Calculated properties

Compound; Space group; Method; Result
Mn2Ni3AlS8; R-3m, No. 166; r²SCAN; "unit cell volume (hexagonal axes) 714.1 Å³; number of atoms in the cell 42"
NbV2Pt; P42/mmc; r²SCAN; "unit cell volume 121.8 Å³; number of formula units Z 2"
Ga3P2N; Cmc2_1, No. 36; PBEsol; unit cell volume (Z = 4) 400.2 Å³
NaMgP; P4/nmm; HSE06; unit cell volume (Z = 2) 127.6 Å³